Simulation summary

formula & symmetry & theory & CIE L* & CIELAB a* (+ red, − green) & CIELAB b* & C* (CIELAB color) \\
\hline
VW2 & I4/mmm, #139 & r2SCAN meta-GGA & 79 & 2 & 1 & 2 \\
Sc3Te4 & Pbam, #55 & r2SCAN+rVV10 & 67 & -4 & 1 & 4 \\
Hf2TiPd & P4/mmm, #123 & r2SCAN meta-GGA & 80 & 0.00 & 12 & 12 \\
TaPd2Pt & I4/mmm, #139 & r2SCAN meta-GGA & 78 & 1 & -4 & 4 \\
Y3Mg3Pd2Pt & P-62m, #189 & r2SCAN meta-GGA & 81 & -3 & 11 & 11 \\
Sc2MgIr & P4/mmm, #123 & r2SCAN meta-GGA & 76 & -2 & 12 & 12 \\
In5Bi & Cmmm, #65 & r2SCAN meta-GGA & 93 & -1 & -1 & 1 \\
Y2Pd2In & P4/mbm, #127 & r2SCAN meta-GGA & 75 & 2 & 0.00 & 2 \\
Ca2AgZn6 & Fm-3m, #225 & r2SCAN meta-GGA & 92 & 1 & 6 & 6 \\
LaCr2C2 & Fddd, #70 & r2SCAN meta-GGA & 73 & 4 & 6 & 7 \\
BiMg2IrO8 & Cmmm & r2SCAN meta-GGA & 67 & 3 & 20 & 21 \\
B2 tin telluride & - & r2SCAN+rVV10 & 79 & -3 & -12 & 12 \\
In5Bi3 & I4/mcm, #140 & r2SCAN+rVV10 & 93 & 0.00 & 1 & 1 \\
Pd6SnSb & P4/mmm, #123 & r2SCAN meta-GGA & 85 & 1 & 3 & 3 \\
YbAl2Si2 & P-3m1, #164 & r2SCAN meta-GGA & 70 & 3 & -7 & 8 \\
HfAu3 & I4/mmm, #139 & r2SCAN meta-GGA & 75 & 3 & 11 & 11 \\
Ta2Nb5W & I4/mmm, #139 & r2SCAN meta-GGA & 77 & 1 & -1 & 1 \\
La6FeSn2 & Fm-3m, #225 & r2SCAN meta-GGA & 76 & -3 & -3 & 4 \\
ordered NiGe0.5Si0.5 & Pmn21, #31 & r2SCAN meta-GGA & 78 & -2 & 5 & 5 \\
HfRuIr6 & P4/mmm, #123 & r2SCAN meta-GGA & 85 & -2 & 2 & 3 \\
Zr3InS & C2/m, #12 & r2SCAN meta-GGA & 76 & 0.00 & 5 & 5 \\
Fe5Ir & Cmmm & r2SCAN meta-GGA & 80 & 0.00 & 5 & 5 \\
Zr9Ni11 & I4/m & r2SCAN meta-GGA & 76 & 1 & -2 & 2 \\
Ti2TaZn & P4/mmm & r2SCAN meta-GGA & 77 & 2 & 1 & 2 \\
Ti2FeAl & P4/mmm, #123 & r2SCAN meta-GGA & 78 & -2 & -1 & 2 \\
MgHf4Ir5 & P4/mmm, #123 & r2SCAN meta-GGA & 71 & 8 & 5 & 9 \\
CoGa4Al & I4/mcm, #140 & r2SCAN meta-GGA & 83 & -1 & 1 & 1 \\
YSb2 & Cmce & r2SCAN+rVV10 & 72 & 3 & 2 & 3 \\
Ca2RhAgC & P4/mmm, #123 & r2SCAN meta-GGA & 73 & 2 & -2 & 3 \\
ordered YAs0.8P0.2 & I4/m, #87 & r2SCAN meta-GGA & 66 & 1 & 0.00 & 2 \\
NiIr3Ge4 & Pm, #6 & r2SCAN meta-GGA & 73 & 1 & 1 & 1 \\
LaPdGaN & P4/nmm & r2SCAN meta-GGA & 60 & -1 & 1 & 2 \\